Simulation summary

Within r2SCAN+rVV10 and r2SCAN, ordered Hg₀.₂₅Zn₀.₇₅Te (Pmn2₁) (remark: signs depend on the cell's orientation) is found to have a piezoelectric stress constant (e15) of -0.04 C m⁻², a piezoelectric stress constant (e24) of -0.04 C m⁻², a piezoelectric stress constant (e31) of -0.06 C m⁻², a piezoelectric stress constant (e32) of -0.05 C m⁻² and a piezoelectric stress constant (e33) of -0.04 C m⁻².
Within r2SCAN+U and HSE06, AsCrMnO₆ (P4₂nm) (remark: signs depend on the cell's orientation) is found to have a piezoelectric stress constant (e15) of 0.16 C m⁻², a piezoelectric stress constant (e31) of 0.16 C m⁻² and a piezoelectric stress constant (e33) of -0.11 C m⁻².
As₂Fe₃Ti₂ (R3m) was studied in r²SCAN (remark: signs depend on the cell's orientation), where its piezoelectric stress constant (e15) equals 0.41 C m⁻², its piezoelectric stress constant (e22) equals 0.42 C m⁻², its piezoelectric stress constant (e31) equals -0.06 C m⁻² and its piezoelectric stress constant (e33) equals -0.04 C m⁻².
Ag4Hg3Sn2Se9 (P1) was studied in r2SCAN+rVV10 and r2SCAN (remark: signs depend on the cell's orientation), where its piezoelectric stress constant (e21) equals -0.11 C m⁻², its piezoelectric stress constant (e22) equals -0.19 C m⁻², its piezoelectric stress constant (e23) equals 0.03 C m⁻², its piezoelectric stress constant (e24) equals 0.00 C m⁻², its piezoelectric stress constant (e25) equals 0.03 C m⁻² and its piezoelectric stress constant (e26) equals 0.11 C m⁻².